Calculations on FeMn$_3$O$_{24}$P$_6$ in No. 146 with r2SCAN+U yield a field gradient Vzz (Fe) of 0.10 ×10²¹ V/m² and a field gradient's asymmetry (Fe) of 0.00.
With r2SCAN, we obtain for Hf$_2$PtSi$_2$ in No. 12 an elastic Debye temperature of 323.9 K.
Calculations on LaCu2Sn in P63/mmc with r2SCAN yield a quadrupole coupling size (Cu) of 4.37 MHz, a highest NQR line (Cu) of 2.18 MHz, a field gradient Vzz (Sn) of -5.77 ×10²¹ V/m² and a field gradient's asymmetry (Sn) of 0.00.
With r2SCAN, we obtain for the (110) facet of NaO$_2$Y in No. 15 (terminated by Na over O, from the bulk band edges) a surface ionization energy of 4.71 eV.